compound  symmetry  case  method  c-axis lattice thermal conductivity at 300 K from the Boltzmann transport equation with HSE06 [W/m-K]
Sc3GaZr3O12  R3, no. 146  temperature: 300  HSE06 hybrid DFT  4.16